First-principles data

## Sn$_5$Se$_6$ [R$\bar{3}$m]
rev-vdW-DF2 results
cell volume (hexagonal axes, Z = 3): 888.5 Å³

## SrCaZn3 [Cmcm]
r²SCAN+rVV10 results
volume of the conventional unit cell (Z = 4): 505.4 Å³

## Ga$_2$AlAs$_3$ [Imm2]
GFN1-xTB (tight binding) results
conventional cell volume: 278.6 Å³
number of formula units Z: 2
volume per atom: 23.22 Å³

## BeAlPTe [R3m]
r²SCAN results
cell volume (hexagonal axes): 258.8 Å³
number of formula units Z: 3

## Fe$_4$Ni$_3$Pd [Pmma]
r²SCAN results
volume of the unit cell: 189.6 Å³
number of formula units Z: 2

## Zn3PoBr4 [Cm]
r²SCAN+rVV10 results
volume of the conventional unit cell (Z = 2): 474.2 Å³

## AuInO$_2$ [R$\bar{3}$m]
r²SCAN+rVV10 results
volume of the unit cell (hexagonal axes, Z = 3): 175.9 Å³
volume per atom: 14.66 Å³

## NbTaSnSe$_6$ [P3m1]
DFT-LDA results
volume of the conventional unit cell (Z = 1): 195.6 Å³

## Co$_3$Ga [I4/mmm]
GGA-PBEsol results
unit cell volume (Z = 2): 88.99 Å³
volume per atom: 11.12 Å³

## La$_4$AuZn [Pnma]
r²SCAN results
unit cell volume (Z = 4): 737.5 Å³

## Ti$_2$YScO$_6$ [P3m1]
GGA-PBE results
conventional cell volume: 114.1 Å³
number of formula units Z: 1

## tin disulfide [R$\bar{3}$m]
DFT-LDA results
conventional cell volume (hexagonal axes, Z = 3): 198.4 Å³